compound	space group	theory	remark	result
CuCoMnV	Pmmm, #47	GGA-PBEsol	doubtful	elastic Debye temperature 524.4 K
ZnTl₂GeSe₄	I-42m, #121	r2SCAN+rVV10	-	energy above hull 0.0 meV/atom; cohesive energy 3.19 eV/atom; density 6.94 g/cm³; formation energy with spin-orbit coupling -0.499 eV/atom
Al₃InP₄	Pmc2₁, #26	r²SCAN	-	shear modulus 46 GPa; Young's modulus 117 GPa
K₂ClF₆H	P-1, #2	r²SCAN	-	volume 15.1 Å³/atom